DFT results

- trigonal V<sub>10</sub>Ga<sub>6</sub>N (P-31m): r²SCAN mean Bader effective charge Q<sub>B</sub> of V 0.82 e, mean Bader effective charge Q<sub>B</sub> of Ga -1.07 e, mean Bader effective charge Q<sub>B</sub> of N -1.76 e
- Sc2RhGe3 (Cm): r²SCAN mean Bader effective charge Q<sub>B</sub> of Sc 1.53 e, mean Bader effective charge Q<sub>B</sub> of Rh -1.25 e, mean Bader effective charge Q<sub>B</sub> of Ge -0.60 e
- hexagonal SrGaPO (P6<sub>3</sub>mc): r²SCAN mean Bader effective charge Q<sub>B</sub> of Sr 1.56 e, mean Bader effective charge Q<sub>B</sub> of Ga 1.13 e, mean Bader effective charge Q<sub>B</sub> of P -1.26 e, mean Bader effective charge Q<sub>B</sub> of O -1.42 e
- hexagonal Ta<sub>2</sub>Mn<sub>3</sub>Ge (P6<sub>3</sub>/mmc): r²SCAN mean Bader effective charge Q<sub>B</sub> of Ta 0.77 e, mean Bader effective charge Q<sub>B</sub> of Mn -0.21 e, mean Bader effective charge Q<sub>B</sub> of Ge -0.89 e
- orthorhombic ordered Ba<sub>0.5</sub>Sr<sub>0.5</sub>Ag<sub>2</sub> (Immm): r²SCAN mean Bader effective charge Q<sub>B</sub> of Ba 1.26 e, mean Bader effective charge Q<sub>B</sub> of Sr 1.41 e, mean Bader effective charge Q<sub>B</sub> of Ag -0.67 e
- Bi3CoO7 (Ama2): r2SCAN+U mean Bader effective charge Q<sub>B</sub> of Bi 2.15 e, mean Bader effective charge Q<sub>B</sub> of Co 1.55 e, mean Bader effective charge Q<sub>B</sub> of O -1.14 e
- orthorhombic Sr<sub>2</sub>MoO<sub>4</sub> (Pbca): r2SCAN+U mean Bader effective charge Q<sub>B</sub> of Sr 1.60 e, mean Bader effective charge Q<sub>B</sub> of Mo 2.31 e, mean Bader effective charge Q<sub>B</sub> of O -1.38 e
- orthorhombic CoNi<sub>5</sub>Ir<sub>6</sub> (Immm): r²SCAN mean Bader effective charge Q<sub>B</sub> of Co 0.57 e, mean Bader effective charge Q<sub>B</sub> of Ni 0.30 e, mean Bader effective charge Q<sub>B</sub> of Ir -0.35 e
- cubic HfCoPtZn (F-43m): r²SCAN mean Bader effective charge Q<sub>B</sub> of Hf 1.73 e, mean Bader effective charge Q<sub>B</sub> of Co -0.29 e, mean Bader effective charge Q<sub>B</sub> of Pt -1.69 e, mean Bader effective charge Q<sub>B</sub> of Zn 0.25 e
- monoclinic TlCeSn<sub>2</sub>Br<sub>8</sub> (P2/m): r2SCAN+U mean Bader effective charge Q<sub>B</sub> of Tl 0.70 e, mean Bader effective charge Q<sub>B</sub> of Ce 1.99 e, mean Bader effective charge Q<sub>B</sub> of Sn 1.24 e, mean Bader effective charge Q<sub>B</sub> of Br -0.65 e
- La5Ag2Ga2 (Cmce): r²SCAN mean Bader effective charge Q<sub>B</sub> of La 1.20 e, mean Bader effective charge Q<sub>B</sub> of Ag -1.48 e, mean Bader effective charge Q<sub>B</sub> of Ga -1.51 e
- tetragonal ordered Ba<sub>0.8</sub>Sr<sub>0.2</sub>FeO<sub>3</sub> (P4/mmm): r2SCAN+U mean Bader effective charge Q<sub>B</sub> of Ba 1.58 e, mean Bader effective charge Q<sub>B</sub> of Sr 1.64 e, mean Bader effective charge Q<sub>B</sub> of Fe 1.94 e, mean Bader effective charge Q<sub>B</sub> of O -1.18 e
- Cs3Pb2CeSe6 (C2/m): r2SCAN+rVV10 mean Bader effective charge Q<sub>B</sub> of Cs 0.77 e, mean Bader effective charge Q<sub>B</sub> of Pb 0.99 e, mean Bader effective charge Q<sub>B</sub> of Ce 1.86 e, mean Bader effective charge Q<sub>B</sub> of Se -1.02 e
- tetragonal Sr<sub>2</sub>Rh<sub>4</sub>BiAs<sub>3</sub> (P-4m2): r²SCAN mean Bader effective charge Q<sub>B</sub> of Sr 1.40 e, mean Bader effective charge Q<sub>B</sub> of Rh -0.51 e, mean Bader effective charge Q<sub>B</sub> of Bi 0.29 e, mean Bader effective charge Q<sub>B</sub> of As -0.35 e
- Ba4SrIn5Sn (P-6m2): r²SCAN mean Bader effective charge Q<sub>B</sub> of Ba 1.12 e, mean Bader effective charge Q<sub>B</sub> of Sr 1.31 e, mean Bader effective charge Q<sub>B</sub> of In -0.71 e, mean Bader effective charge Q<sub>B</sub> of Sn -2.22 e
- monoclinic Cs<sub>2</sub>YAcS<sub>4</sub> (P2/m): r2SCAN+rVV10 mean Bader effective charge Q<sub>B</sub> of Cs 0.79 e, mean Bader effective charge Q<sub>B</sub> of Y 2.05 e, mean Bader effective charge Q<sub>B</sub> of Ac 2.05 e, mean Bader effective charge Q<sub>B</sub> of S -1.42 e